Calculations on NaGdFe2Ti4O12 (P42mc, No. 105) with r2SCAN+U yield a calculated density of 5.25 g/cc and a ΔE vs. competing phases of 10 meV per atom.
With HSE, we obtain for the Ba2MnTeO6 (100) surface (Fm-3m, No. 225) (a half-occupied layer of Ba termination above O, from the bulk band edges) a surface ionization energy of 3.51 eV.
Calculations on single-layer HfSe2 on a W(111) electrode with r2SCAN+rVV10 yield an unrelaxed work of separation W_sep of 1.653 J/m², an interfacial spacing of 1.961 Å and a work function Φ of the contact of 4.203 eV.
Calculations on Cs3Er3US8 (R-3m) with HSE (remark: 4f levels left out) yield a calculated lowest direct bandgap of 2.63 eV.
Calculations on the (111) surface of Pr3Sm2Ge3 (P4/m) with r²SCAN yield a workfunction of 3.19 eV.
With r2SCAN + spin-orbit coupling, we obtain for V3CrCo12 (P4/mmm, No. 123) an orbital moment of Cr for a-axis magnetisation of -0.004 Bohr magnetons.
With r²SCAN, we obtain for CuAlTeSe (Cc) a calculated lowest direct bandgap of 1.51 eV and a calculated E_g (with SOC) of 1.46 eV.
With PBEsol+D3(BJ), we obtain for As substituting for Cu in Cu2ZnSnSe4 (I-42m) (1 in 10) (remark: doubtful: it includes the strain energy of another functional's geometry) a substitution energy E_sub of 2.39 eV.